Simulation summary

Ba1 O5 Tb2 Zn1 (Pnma) | DFT (r2SCAN) | ε_∞: 4.25 | ε_ionic: 15.2 | refr. index: 2.06 | optical anisotropy Δn: 0.023 | electronic zero-frequency reflectivity R(0): 0.120 | α_el: 15.6 Å³ per formula unit
anticotunnite Na2S | hybrid DFT (HSE06) | ε_∞: 3.53 | refr. index: 1.88 | optical anisotropy Δn: 0.007 | electronic zero-frequency reflectivity R(0): 0.093 | α_el: 6.92 Å³ per formula unit
Ag1 Co2 F8 Zn1 (Cmmm) | hybrid DFT (HSE06) | ε_∞: 3.09 | refr. index: 1.76 | optical anisotropy Δn: 0.157 | electronic zero-frequency reflectivity R(0): 0.076 | α_el: 14.5 Å³ per formula unit
B3 F12 La1 (P63/m) | DFT (r2SCAN) | ε_∞: 1.92 | ε_ionic: 2.85 | refr. index: 1.39 | optical anisotropy Δn: 0.022 | electronic zero-frequency reflectivity R(0): 0.026 | α_el: 11.9 Å³ per formula unit
Co1 O5 Ru1 Sr1 (C2/c) | hybrid DFT (HSE06) | ε_∞: 7.03 | refr. index: 2.65 | optical anisotropy Δn: 0.163 | electronic zero-frequency reflectivity R(0): 0.205 | α_el: 16.4 Å³ per formula unit
distorted inverse spinel LiCuVO4 | r2SCAN and HSE06 | ε_∞: 4.24 | ε_ionic: 7.52 | refr. index: 2.06 | optical anisotropy Δn: 0.214 | electronic zero-frequency reflectivity R(0): 0.120 | α_el: 8.78 Å³ per formula unit
maricite NaNiPO4 (Pnma) | hybrid DFT (HSE06) | ε_∞: 2.96 | refr. index: 1.72 | optical anisotropy Δn: 0.005 | electronic zero-frequency reflectivity R(0): 0.070 | α_el: 6.92 Å³ per formula unit
Cu3 O5 Sr2 (Cmmm) | PBEsol+U | ε_∞: 8.22 | ε_ionic: 6.49 | refr. index: 2.87 | optical anisotropy Δn: 1.511 | electronic zero-frequency reflectivity R(0): 0.233 | α_el: 22.0 Å³ per formula unit